We ran HSE06 on Ti2ZrPb3O9 (P4mm, #99) and found that its cell volume (Z = 1) is 206.8 Å³.